First-principles data

crystal	symmetry	theory	AFQMC cohesive energy [eV/atom]	proportion of the cohesion energy arising from correlation effects [%]
Rb2LiTlF6	Fm-3m, No. 225	AFQMC on cohesion (with the RPA's size correction)	3.748	34